Formula & Space group & Functional & Remark & Result & experiment \\
\hline
C$_{16}$H$_{13}$BrN$_{2}$O$_{5}$Pd & P$\bar{1}$ & r2SCAN+rVV10 & - & energy above hull 300 meV/atom; cohesive energy 5.05 eV/atom; density 2.11 g/cm³ & - \\
cesium rubidium neodymium fluoride (Cs$_{2}$RbNdF$_{6}$) & P2$_{1}$/c & r²SCAN & 4f levels left out & energy above hull 24 meV/atom; density 4.31 g/cm³ & - \\
cesium platinum sulfide (Cs$_{4}$PtS) & P4/mmm & r²SCAN & - & energy above hull 19 meV/atom; cohesive energy 2.56 eV/atom; density 4.67 g/cm³; formation energy with spin-orbit coupling -0.637 eV/atom & - \\
Cs$_{3}$Ge$_{2}$Br$_{7}$ & I4/mmm & r2SCAN+rVV10 & - & energy above hull 9 meV/atom; cohesive energy 3.10 eV/atom; density 4.25 g/cm³ & - \\
TlCrP2Se7 & C2 & r2SCAN+rVV10 & - & energy above hull 11 meV/atom; cohesive energy 3.26 eV/atom; density 4.96 g/cm³; formation energy with spin-orbit coupling -0.322 eV/atom & - \\
intermetallic YbNi$_{3}$Ga$_{2}$ & P6/mmm & r²SCAN & Two compounds that might be among its lowest competing phases, Yb2Ni14Ga3 (structure by analogy, space group P6_3/mmc, with 38 atoms in its primitive cell) and Yb2Ni5Ga5 (structure by analogy, space group Pm, with 36 atoms in its primitive cell), went uncalculated, so the energy above the hull may be too low & energy above hull 0.0 meV/atom & - \\
silver bismuth sulfide (Ag$_{3}$BiS$_{3}$) & P2$_{1}$/c & r²SCAN & - & energy above hull 5 meV/atom; cohesive energy 3.05 eV/atom; density 6.67 g/cm³; formation energy with spin-orbit coupling -0.194 eV/atom & - \\
Au$_{2}$SeBr$_{6}$ & C2/c & r2SCAN+rVV10 & - & energy above hull 88 meV/atom; cohesive energy 2.22 eV/atom; density 5.90 g/cm³; formation energy with spin-orbit coupling -0.070 eV/atom & - \\
thallium calcium yttrium chloride (TlCaYCl$_{6}$) & P$\bar{3}$1c & r2SCAN+rVV10 & - & energy above hull 33 meV/atom; cohesive energy 4.26 eV/atom; density 3.24 g/cm³; formation energy with spin-orbit coupling -2.379 eV/atom & - \\
RbBeI3 & C2/m & r2SCAN+rVV10 & - & energy above hull 6 meV/atom; cohesive energy 2.91 eV/atom; density 4.21 g/cm³; formation energy with spin-orbit coupling -1.079 eV/atom & - \\
Rb2TlLaCl6 & P21/c & r2SCAN+rVV10 & - & energy above hull 61 meV/atom; cohesive energy 3.90 eV/atom; density 3.56 g/cm³; formation energy with spin-orbit coupling -2.266 eV/atom & - \\
Rb$_{2}$PtAs$_{2}$S$_{6}$ & P$\bar{3}$ & r2SCAN+rVV10 & - & energy above hull 8 meV/atom; cohesive energy 3.62 eV/atom; density 4.32 g/cm³; formation energy with spin-orbit coupling -0.684 eV/atom & - \\
potassium calcium ruthenium oxide (K$_{3}$Ca$_{2}$RuO$_{6}$) & C2/m & r²SCAN & - & energy above hull 0.0 meV/atom; cohesive energy 4.59 eV/atom; density 3.74 g/cm³ & - \\
Cs$_{5}$S$_{2}$F & C2/c & r2SCAN+rVV10 & - & energy above hull 11 meV/atom; cohesive energy 3.04 eV/atom; density 4.24 g/cm³ & - \\
NbCoSn half-Heusler & - & r²SCAN & - & energy above hull 0.0 meV/atom; cohesive energy 5.11 eV/atom; density 8.62 g/cm³; formation energy with spin-orbit coupling -0.300 eV/atom & density = 8.54 g/cm³ (MgAgAs type, X-ray density) \\
RbHClF & Ima2 & r²SCAN & - & energy above hull 11 meV/atom; cohesive energy 3.26 eV/atom; density 2.69 g/cm³ & - \\
cesium cerium actinium sulfide (Cs$_{4}$CeAc$_{3}$S$_{8}$) & R$\bar{3}$m & r2SCAN+rVV10 & - & energy above hull 6 meV/atom; cohesive energy 4.90 eV/atom; density 4.94 g/cm³; formation energy with spin-orbit coupling -2.169 eV/atom & - \\
rubidium yttrium chloride (RbYCl$_{4}$) & C2/c & r2SCAN+rVV10 & - & energy above hull 52 meV/atom; cohesive energy 4.31 eV/atom; density 2.79 g/cm³ & - \\
cesium yttrium copper bromide (CsYCuBr$_{6}$) & P1 & r2SCAN+U+rVV10 & - & energy above hull 56 meV/atom; density 4.28 g/cm³ & - \\
magnesium scandium indium iodide (MgScInI$_{6}$) & P312 & r2SCAN+rVV10 & - & energy above hull 47 meV/atom; cohesive energy 3.05 eV/atom; density 4.45 g/cm³; formation energy with spin-orbit coupling -1.097 eV/atom & - \\
C14H6AgN7O3 & Cm & r2SCAN+rVV10 & - & energy above hull 475 meV/atom; cohesive energy 5.26 eV/atom; density 1.96 g/cm³ & - \\
C8H18N10S2 & P-1 & r2SCAN+rVV10 & - & energy above hull 305 meV/atom; cohesive energy 4.11 eV/atom; density 1.55 g/cm³ & - \\
sodium actinium plutonium oxide (Na$_{2}$AcPuO$_{6}$) & P2$_{1}$/c & r2SCAN+U & - & energy above hull 51 meV/atom; density 6.83 g/cm³ & - \\
Rb2LiBS3 & C2 & r2SCAN+rVV10 & - & energy above hull 0.0 meV/atom; cohesive energy 3.92 eV/atom; density 2.71 g/cm³ & - \\